Simulation summary

SevenNet-0 (machine-learned potential) gives zirconium silicate (space group Cmmm, no. 65) a conventional cell volume (12 atoms) of 126.3 Å³.
DFT (PBE) gives hcp rhodium (space group P63/mmc, no. 194) a conventional cell volume of 28.18 Å³ and a number of atoms in the cell of 2.
r2SCAN+SOC gives Ti3SnC4 (space group P-43m, no. 215) a conventional cell volume (Z = 1) of 110.7 Å³.
DFT-LDA predicts that PO2 (space group I41/amd) has a conventional cell volume of 116.2 Å³, a number of atoms in the cell of 12 and a volume per atom of 9.683 Å³.
PET-OMAD-S (machine-learned potential) gives tantalum pentoxide (space group Pmmn, no. 59) (remark: doubtful) a conventional cell volume (14 atoms) of 192.9 Å³.
r2SCAN meta-GGA gives W2TaB2 (space group P4/mbm) a conventional cell volume (10 atoms) of 118.2 Å³.
DFT (PBEsol) predicts that GaB4P4Sb (space group Imm2, no. 44) has a conventional cell volume of 284.8 Å³ and a number of formula units Z of 2.
MACE-MPA-0+D3(BJ) (machine-learned potential) predicts that CdHg3Se3Te (space group Amm2, no. 38) has a conventional cell volume (16 atoms) of 495.2 Å³ and a volume per atom of 30.95 Å³.
r2SCAN+rVV10 predicts that CsRbSe (space group P4/mmm, no. 123) has a conventional cell volume (Z = 4) of 544.1 Å³ and a volume per atom of 45.34 Å³.
r2SCAN meta-GGA gives Li2MgI4 (space group C2/m, no. 12) a conventional cell volume (Z = 2) of 468.7 Å³.
PET-OMat-S (machine-learned potential) predicts that Sn3As4 (space group P-43m, no. 215) has a conventional cell volume (Z = 1) of 203.7 Å³ and a volume per atom of 29.10 Å³.
r2SCAN meta-GGA gives ScGaO3 (space group C2/c) a conventional cell volume (40 atoms) of 474.3 Å³.
r2SCAN+rVV10 predicts that GaSb2 (space group R3m, no. 160) has a conventional cell volume (hexagonal axes) of 528.8 Å³ and a number of formula units Z of 6.
r2SCAN meta-GGA gives Cs2NaInI4 (space group P2/m, no. 10) a conventional cell volume of 383.3 Å³ and a number of formula units Z of 1.
MACE-MPA-0 (machine-learned potential) gives LuAuSi (space group P63/mmc, no. 194) a conventional cell volume of 116.1 Å³ and a number of formula units Z of 2.
r2SCAN+U+rVV10 gives potassium hexachlorotungstate(IV) (space group C2/m, no. 12) a conventional cell volume (Z = 2) of 469.4 Å³.
rev-vdW-DF2 predicts that InSn (space group P63/mmc, no. 194) has a conventional cell volume (4 atoms) of 122.7 Å³.
DFT (PBEsol) gives Nb3RhCo4Ir4 (space group P2/m, no. 10) a conventional cell volume (Z = 1) of 159.9 Å³.
DFT (PBEsol) predicts that magnesium orthotitanate (space group P-3m1, no. 164) has a conventional cell volume (14 atoms) of 158.5 Å³.
rVV10 predicts that WMoTe4 (space group Pm, no. 6) has a conventional cell volume of 325.0 Å³ and a number of atoms in the cell of 12.
r2SCAN meta-GGA gives NdMgNi4H7 (space group F-43m) a conventional cell volume of 444.6 Å³ and a number of formula units Z of 4.
r2SCAN+rVV10 gives C5RuSe5 (space group C2/c, no. 15) a conventional cell volume of 1117 Å³ and a number of formula units Z of 4.
r2SCAN meta-GGA gives SrAuO2 (space group C2/m, no. 12) a conventional cell volume (Z = 4) of 253.0 Å³ and a volume per atom of 15.81 Å³.
r2SCAN meta-GGA gives Bi2HgSe2Br4 (space group C2/m, no. 12) a conventional cell volume of 549.2 Å³ and a number of formula units Z of 2.
PET-OMat-S (machine-learned potential) gives SnC3Si8 (space group Cm, no. 8) a conventional cell volume (Z = 2) of 418.8 Å³.
r2SCAN+U predicts that K3U4O12 (space group R-3m, no. 166) has a conventional cell volume (hexagonal axes, 57 atoms) of 935.4 Å³.
DFT-LDA gives MnFePtNi (space group Pmmm, no. 47) a conventional cell volume of 47.07 Å³ and a number of formula units Z of 1.
vdW-DF3-opt2 predicts that Si3GeSn2 (space group P3m1, no. 156) has a conventional cell volume (Z = 1) of 152.9 Å³.
r2SCAN+rVV10 gives RbNaTiO3 (space group C2/c, no. 15) a conventional cell volume of 351.1 Å³ and a number of formula units Z of 4.
DFT-LDA gives Zn2Ga2Te5 (space group P-3m1, no. 164) a conventional cell volume of 214.1 Å³, a number of atoms in the cell of 9 and a volume per atom of 23.79 Å³.
r2SCAN meta-GGA gives PbZn2N2 (space group P-3m1, no. 164) a conventional cell volume of 69.33 Å³ and a number of formula units Z of 1.
r2SCAN meta-GGA gives GaAlBP3 (space group P3m1) a conventional cell volume of 104.7 Å³ and a number of atoms in the cell of 6.